Calculated properties

Compound, Symmetry, Case, Method, Remark, Calculated band gap [eV]
AgCo2La, P4/mmm, -, HSE12s, -, 0.00
Al6Ag2CoRu, P3m1, "(10-10)-plane biaxial strain: -3.6%, cell clamped out of plane", HSEsol+SOC, -, 0.00
Cs4Ni3O6, P-1, -, HSE06 hybrid DFT, -, 2.03
NbSm3O4S3, Pna2_1, -, HSE06 hybrid DFT, 4f levels left out, 3.51